We ran r²SCAN+U on Rb₂LiUCl₆ (space group #225) and found that its unit cell volume is 1183 Å³ and its number of formula units Z is 4.
We ran DFT-PBE on LaMn2Pt2As6 (space group C2/c) and found that its unit cell volume is 844.8 Å³ and its number of atoms in the cell is 44.
We ran MACE-MPA-0+D3(BJ) (machine-learned potential) on SrAgPO4 (space group Cmcm) and found that its unit cell volume (28 atoms) is 399.0 Å³ and its volume per atom is 14.25 Å³.
We ran BLYP on Tl₂CdSnSe₄ (space group #121) and found that its unit cell volume is 534.4 Å³ and its number of formula units Z is 2.
When KAlHf₂S₅O (space group #38) is calculated with SevenNet-l3i5 (machine-learned potential), the unit cell volume is 458.2 Å³, the number of atoms in the cell is 20 and the volume per atom is 22.91 Å³.
When ZnCrO4 (space group Cmcm) is calculated with DFT-r2SCAN, the unit cell volume is 286.1 Å³ and the number of atoms in the cell is 24.
We ran AM05 on β-HfB₂O₅ and found that its unit cell volume is 271.0 Å³ and its number of formula units Z is 4.
We ran PET-OMAD-S (machine-learned potential) on Li₃ClIBr (space group #9) and found that its unit cell volume is 601.1 Å³ and its number of atoms in the cell is 24.